According to r2SCAN, NaMnAs (P4/nmm) has a net moment per formula unit of 0.00 μB.